Simulation summary

HfNb9 (P4/mmm)
functional: GFN1-xTB (tight binding)
volume of the unit cell: 198.5 Å³
number of atoms in the cell: 10

GdPd4AgCd4 (P4/m)
functional: r²SCAN
volume of the unit cell: 181.9 Å³
number of formula units Z: 1